Computed values

At the a fit to the RPA's screening (on r²SCAN's bands) level, tetragonal potassium azide shows a screening parameter μ of 1.36 Å⁻¹. At the DFT (r2SCAN) level, Yb3AuIn3Ge2 [P-62m] shows an ε′(633 nm) of 4.2 and a dielectric loss factor ε″ at 633 nm wavelength of 28. According to DFT (r2SCAN), Ba2Zn2Si3 [Cmcm] has an Im ε_inter at ħω = 0.5 eV of 26, an Im ε_inter at ħω = 0.75 eV of 17, an Im ε_inter at ħω = 1 eV of 12, an Im ε_inter at ħω = 1.25 eV of 14, an Im ε_inter at ħω = 1.5 eV of 15 and an Im ε_inter at ħω = 2 eV of 20. At the HSE06 with spin-orbit coupling level, PbF2 [Fm-3m] shows a calculated electronic band gap of 5.32 eV. Experiment gives it a band gap of 5.0 eV (CaF2 type, approximate). At the r²SCAN shifted to the HSE06 gap level, LaMoO4F [P21/c] shows a long-wavelength index of refraction of 1.91, an electronic contribution to the dielectric constant of 3.65, a refractive index at 589 nm of 1.95, a long-wavelength birefringence of 0.048, a birefringence Δn at 589 nm of 0.052 and an Abbe number of 32. At the DFT (r2SCAN) level, Fe3 In1 N1 [Pm-3m] shows a mass per unit volume of 8.11 g/cm^3, an energy above the lowest-energy combination of other phases of 92 meV per atom, a cohesive energy per atom of 4.22 eV atom⁻¹ and a N(EF) of 0.17 per eV per atom. At the r²SCANh level, Ge1 O9 V3 [C2/c] shows a calculated electronic band gap of 1.32 eV. At the hybrid DFT (HSE06) level, As5 O14 Sc1 [Pnma] shows a calculated electronic band gap of 4.65 eV. At the DFT (r2SCAN) level, N8 Ti7 Y1 [Fm-3m] shows a mass per unit volume of 5.53 g/cm^3, an energy above the lowest-energy combination of other phases of 93 meV per atom, a cohesive energy per atom of 6.55 eV atom⁻¹ and a N(EF) of 0.41 per eV per atom. At the r²SCAN+D3(BJ) level, Cl2 O1 [I4_1/amd] shows an atomic volume of 21.2 Å^3/atom. At the DFT (r2SCAN) level, padmaite (PdBiSe) shows a length of lattice vector a of 6.497 Å, a mass per unit volume of 9.550 g/cm^3, a mean nearest-neighbour distance of 2.681 Å and a shortest interatomic distance d_min of 2.646 Å. As measured, PdBiSe (P213) has a = 6.448 Å (padmaite) and a density of 9.86 g/cm³ (padmaite). According to DFT (r2SCAN), MnAuZn [P-62m] has an electric field gradient Vzz at Mn of 0.88 ×10²¹ V/m², a (Vxx − Vyy)/Vzz at the Mn site of 0.55, a magnitude of the Mn quadrupole coupling constant of 7.03 MHz, a highest nuclear quadrupole resonance frequency of manganese of 2.00 MHz, an electric field gradient Vzz at Zn of 3.98 ×10²¹ V/m² and a (Vxx − Vyy)/Vzz at the Zn site of 0.01. According to r²SCAN+rVV10, Pd1 Se2 Ti1 [P2_1/c] has an electric field gradient Vzz at Ti of -3.64 ×10²¹ V/m², a (Vxx − Vyy)/Vzz at the Ti site of 0.90, a magnitude of the Ti quadrupole coupling constant of 21.8 MHz and a highest nuclear quadrupole resonance frequency of titanium of 4.26 MHz. According to r²SCAN+rVV10, Er1 K2 Te4 Tm1 [P2/m] has a shortest Tm–Te distance of 3.05 Å, a shortest Er–Te distance of 3.06 Å and a shortest K–Te distance of 3.47 Å. At the r²SCAN+rVV10 level, Ag1 Bi1 Cl6 Rb1 [C2] shows an electron mass 9° off the [101] direction of 15 m₀, a b-axis electron effective mass of 17 m₀ and an electron mass 11° off the [10−1] direction of 39 m₀. At the DFT (r2SCAN) level, NiPdPtAu [P4mm] shows an atomic volume of 14.7 Å^3/atom. According to DFT (r2SCAN), Fe2Co [P4/mmm] has an electric field gradient Vzz at Co of -0.30 ×10²¹ V/m², a (Vxx − Vyy)/Vzz at the Co site of 0.00, a magnitude of the Co quadrupole coupling constant of 3.04 MHz and a highest nuclear quadrupole resonance frequency of cobalt of 0.652 MHz. According to r²SCAN+rVV10 with HSE06 band edges, MoSe2(0001) [P6_3/mmc] contacted by NiGe(001) [Pnma] (remark: this method failed a lab check: a barrier's change between two metals on one substrate) has an electron injection barrier of 0.43 eV and a hole injection barrier of 0.98 eV. At the DFT (r2SCAN) level, thorium(IV) nitride [R-3m] shows a hole effective mass mh* in the (001) plane of 0.74 m₀ and an effective hole mass along the crystallographic c axis of 32 m₀. At the hybrid DFT (HSE06) level, As3 Ba2 Br1 O6 [P2_1/m] shows a calculated Eg^dir of 4.92 eV and a calculated SOC-corrected band gap of 4.77 eV. According to r²SCAN+D4, α-copper gallium oxide has a formation energy of -1.54 eV atom⁻¹. At the DFT (PBEsol) level, Al1 Co1 Cu1 W1 [P4mm] shows a mass per unit volume of 11.03 g/cm^3, a mean nearest-neighbour distance of 2.458 Å, a length of lattice vector a of 2.792 Å, a lattice constant c of 6.436 Å and a W-site bond length averaged over the 12 nearest neighbours of 2.720 Å. At the DFT (r2SCAN) level, Ta2VRu [P4/mmm] (remark: metallic, and in good metals electrons carry most of the heat) shows a bulk modulus divided by modulus of rigidity of 2.19, a longitudinal wave speed cL of 5.32 km s⁻¹, a transverse wave speed cT of 2.84 km s⁻¹, a mean sound velocity vm of 3.17 km s⁻¹, a ΘD of 378 K and a glass limit of κ_lat of 0.98 W/m-K. At the r²SCAN+U level, Ca1 Ce1 Cl6 In1 [P-31c] shows an energy above the convex hull of 40 meV per atom and a mass per unit volume of 2.81 g/cm^3.